Experiment gives V2O5 (Pmmn) a formation enthalpy of -373 kcal/mol (298 K). At the r²SCAN level, V2O5 (Fdd2) shows a formation energy of -2.4 eV/atom.
According to r²SCAN, intermetallic AgGaAl$_{14}$ (Amm2, #38) has a resistivity times mean free path along worst axis of 8.65 ×10⁻¹⁶ Ω m².
At the WC level, MoMnFeZn (F-43m) (on the lattice of MoMnFeAl) shows a density of states within about 0.2 eV of the Fermi level of 0.917 states/eV per atom, a mean Fermi velocity of 1.810 10⁵ m/s, a spin polarisation near the Fermi level of -81.08 % and a largest spin moment on one atom of 0.781 μB.
Experiment gives Al2SiO5 (P-1) a density of 3.68 g/cm³ (kyanite, mean specific gravity of gem material). According to r²SCAN, kyanite (Al$_2$SiO$_5$) has a density of 3.67 g/cm³, an energy above competing phases of -6 meV/atom and a cohesive energy of 6.45 eV/atom.
According to HSE06, Cs2GeClBr5 (I4mm) has a lowest optical phonon at the zone centre (negative if imaginary) of 30.52 cm⁻¹.
At the r2SCAN+SOC level, electron transport in Na$_2$Zn$_2$Si$_2$O$_7$ (Ama2, #40) shows a Seebeck coefficient at 600 K (doping 1e+18 per cm³) of -482 μV/K, a Seebeck coefficient at 600 K (doping 1e+19 per cm³) of -287 μV/K and a Seebeck coefficient at 600 K (doping 1e+20 per cm³) of -118 μV/K.
According to r²SCAN, intermetallic YNi$_9$Cu$_2$ (P4/mbm, #127) has an electrons per atom (filled shells, Y 4d) of 2.3, a band centre from the Fermi level (filled shells, Y 4d) of -2.89 eV, an electrons per atom (filled shells, Ni 3d) of 8.8, a band centre from the Fermi level (filled shells, Ni 3d) of -2.26 eV, an electrons per atom (filled shells, Cu 3d) of 9.8 and a band centre from the Fermi level (filled shells, Cu 3d) of -2.72 eV.
According to r2SCAN+SOC, lanthanum magnesium zinc sulfide (La$_2$MgZnS$_5$) (Cmc2$_1$, #36) has a undoped conductivity over relaxation time (a, 900 K) of 0.00045 ×10¹⁸ per Ω m s, a undoped conductivity over relaxation time (b, 900 K) of 0.00022 ×10¹⁸ per Ω m s and a undoped conductivity over relaxation time (c, 900 K) of 0.00037 ×10¹⁸ per Ω m s.
According to HSE06, sodium palladium oxide (Na$_4$Pd$_3$O$_8$) (R$\bar{3}$m, #166) has a calculated band gap of 2.6 eV.
According to Boltzmann equation in the hybrid HSE06, SnV3O9 (Cc) (remark: without scattering by spins) has a ratio of the lattice thermal conductivity in HSE06 at 300 K in the best direction to that in the worst of 1.22, a lattice thermal conductivity in HSE06 at 300 K in the worst direction of 1.15 W/(m K) and a mean lattice thermal conductivity at 300 K by the Boltzmann equation in HSE06 of 1.24 W/(m K).
According to r2SCAN+rVV10, potassium zirconium telluride (K$_4$ZrTe$_4$) (P4$_2$/nmc, #137) has a nearest neighbours (Zr–Te) of 2.73 Å and a nearest neighbours (K–Te) of 3.52 Å.
At the r²SCAN level, the (100) face of SrCu$_4$SbP$_2$ (P4/mmm, #123) (terminated by a half-occupied layer of Cu$_2$P$_2$, with SrCu$_2$Sb beneath) shows an outer atoms move out from slab middle (Cu) of -0.38 Å and an outer atoms move out from slab middle (P) of -0.19 Å.
At the HSE06 level, intermetallic CsKZnSn (P2$_1$/m, #11) shows a calculated band gap of 0.4 eV.
According to r2SCAN with HSE06 band edges, Gd on InGaP2(001) (remark: this method failed a lab check: a barrier's change between two contacts on one III–V crystal; this method failed a lab check: a barrier's change between two nitrides or other such compounds on Si or Ge; 4f levels left out) has an electron barrier of 0.46 eV and a hole barrier of 1.27 eV.
According to r²SCAN, aluminum monoxycarbide (I$\bar{4}$2d, #122) has a rms displacement along one axis at 298 K (Al) of 0.064 Å, a rms displacement along one axis at 298 K (C) of 0.066 Å and a rms displacement along one axis at 298 K (O) of 0.067 Å.
According to r²SCAN, K diffusing interstitially in bixbyite indium oxide (singly positive) has a migration barrier (in all three dimensions) of 1.91 eV.
According to r2SCAN+U+rVV10, manganese molybdenum oxide (MnMo$_2$O$_8$) (P$\bar{1}$, #2) (T = 600 K) has a median speed (heat carriers along the worst direction) of 1.3 km/s and a median lifetime (heat carriers along the worst direction) of 5.6 ps.
At the r2SCAN with hybrid band edges level, a-Ti$_{0.6}$Nb$_{0.4}$O$_{2.2}$/InGaAs$_2$ (remark: a learned potential made the glass; this method failed its lab check) shows an electron barrier of 1.382 eV and a hole barrier of 3.10 eV.
At the r²SCAN level, calcium palladium oxide (Ca$_5$PdO$_6$) (C2/m, #12) shows an elastic constant (C46) of 11.2 GPa.
At the LDA level, Nb2Ta (C2/m) (+0.5% uniaxial strain along [100]) shows a volume of 17 Å³/atom.
At the r²SCAN level, intermetallic La$_2$Mg$_3$Ag (Pmm2, #25) shows a colour CIELAB (L*) of 86, a colour CIELAB (a*) of -2, a colour CIELAB (b*) of 8 and a colour CIELAB (C*) of 9.
According to r²SCAN, Ca$_5$Bi$_6$O$_8$Br$_{12}$ (Immm, #71) has an electrons per atom (filled shells, Br 4p) of 5.7 and a band centre from the valence band top (filled shells, Br 4p) of -1.53 eV.
According to PBEsol, BaCaAs2 (P-6m2) has a volume of 31 Å³/atom.
At the HSE06 level, barium indium phosphide (BaIn$_2$P$_2$) (P6$_3$/mmc, #194) shows a calculated band gap of 0.8 eV.